* orthorhombic Ho2CuB8O16 (space group Pbam): r2SCAN+U onset of opposite-spin states below the top of the valence band 0.09 eV, E_CBM(opposite spin) − E_CBM 2.75 eV
* trigonal CeCr(AsO4)2 (space group P-3): r2SCAN+U onset of opposite-spin states below the top of the valence band 1.58 eV, E_CBM(opposite spin) − E_CBM 0.85 eV
* RbK2PtO2 (space group Pnnm): r²SCAN onset of opposite-spin states below the top of the valence band 0.26 eV, E_CBM(opposite spin) − E_CBM 1.36 eV
* monoclinic LiAm2RuO6 (space group P21/c): r²SCAN onset of opposite-spin states below the top of the valence band 0.78 eV, E_CBM(opposite spin) − E_CBM 2.53 eV
* triclinic NaCa3MgFeSi4O14 (space group P1): r2SCAN+U onset of opposite-spin states below the top of the valence band 0.15 eV, E_CBM(opposite spin) − E_CBM 1.74 eV
* orthorhombic K3Gd(BO3)2 (space group Pnnm): r²SCAN onset of opposite-spin states below the top of the valence band 0.00 eV, E_CBM(opposite spin) − E_CBM 0.05 eV
* PbEuF7 (space group P21): r²SCAN onset of opposite-spin states below the top of the valence band 1.11 eV, E_CBM(opposite spin) − E_CBM 1.97 eV
* triclinic Al19CrO30 (space group P1): r2SCAN+U onset of opposite-spin states below the top of the valence band 1.05 eV, E_CBM(opposite spin) − E_CBM 0.47 eV
* monoclinic Tl5Ce2Br12 (space group C2/m): r2SCAN+U onset of opposite-spin states below the top of the valence band 0.68 eV, E_CBM(opposite spin) − E_CBM 1.51 eV
* monoclinic CaLaMnFeO6 (space group Pc): r2SCAN+U onset of opposite-spin states below the top of the valence band 0.60 eV, E_CBM(opposite spin) − E_CBM 0.02 eV
* monoclinic Ca2CrVO7 (space group Cm): r2SCAN+U onset of opposite-spin states below the top of the valence band 1.90 eV, E_CBM(opposite spin) − E_CBM 0.74 eV
* monoclinic CrI2Br (space group C2/m): r2SCAN+U+rVV10 onset of opposite-spin states below the top of the valence band 0.15 eV, E_CBM(opposite spin) − E_CBM 1.52 eV
* EuBr3·6H2O (space group P2/c): r2SCAN+rVV10 onset of opposite-spin states below the top of the valence band 0.07 eV, E_CBM(opposite spin) − E_CBM 3.98 eV
* CrTcF6 (space group C2/m): r2SCAN+U onset of opposite-spin states below the top of the valence band 1.12 eV, E_CBM(opposite spin) − E_CBM 0.97 eV
* Gd3LuV4O16 (space group C222): r²SCAN onset of opposite-spin states below the top of the valence band 0.01 eV, E_CBM(opposite spin) − E_CBM 0.03 eV
* C22H36CoN6O12 (space group P-1): r2SCAN+rVV10 onset of opposite-spin states below the top of the valence band 0.38 eV, E_CBM(opposite spin) − E_CBM 0.22 eV
* tetragonal K2CuMnBr6 (space group I4/m): r2SCAN+U+rVV10 onset of opposite-spin states below the top of the valence band 0.73 eV, E_CBM(opposite spin) − E_CBM 2.79 eV
* monoclinic TaP2O7 (space group P21): r²SCAN onset of opposite-spin states below the top of the valence band 4.39 eV, E_CBM(opposite spin) − E_CBM 0.43 eV
* CaMg30TiO32 (space group P4/mmm): r2SCAN+U onset of opposite-spin states below the top of the valence band 3.99 eV, E_CBM(opposite spin) − E_CBM 0.04 eV
* trigonal NaInUCl6 (space group P-31c): r2SCAN+U onset of opposite-spin states below the top of the valence band 0.30 eV, E_CBM(opposite spin) − E_CBM 0.93 eV